DFT results

According to DFT-r2SCAN, TiV2H4 (I4/mmm) has a total magnetic moment per formula unit of 0.00 μB.

According to r2SCAN+rVV10, GaC3N5 (Pmmn) has a net moment m per formula unit of 0.00 Bohr magnetons.

At the DFT-PBEsol level, NiCo3 (P6_3/mmc) shows a magnetic moment per formula unit of 5.49 μB.

According to DFT-r2SCAN, In3CdGeN5 (P222_1) has a magnetic moment per formula unit of 0.00 μB.

According to DFT-r2SCAN, Ru4Pb4O13 (Pmma) has a magnetic moment of 0.00 μB per formula unit.

At the DFT-r2SCAN level, CuZn2O3 (P-4m2) shows a total magnetic moment of 0.00 μB/formula unit.

At the vdW-DF3-opt2 level, NbTeSe4 (P21/c) shows a magnetic moment per formula unit of 0.00 μB.

At the DFT-r2SCAN level, Al12Mo (Im-3) shows a total magnetic moment per formula unit of 0.00 μB.

According to DFT-r2SCAN, Ca3GaN3 (P21/c) has a net moment per formula unit of 0.00 μB.

At the DFT-r2SCAN level, Ir2CoFe13 (P4/mmm) (remark: another spin order may be lower) shows a total magnetic moment per formula unit of 39.03 μB.

At the WC level, CuV2O6 (copper metavanadate) (P-1) shows a total spin moment of 1.00 μB per formula unit.

At the r2SCAN+rVV10 level, SnSc2Se5 (Cm) shows a magnetic moment of 0.00 μB/formula unit.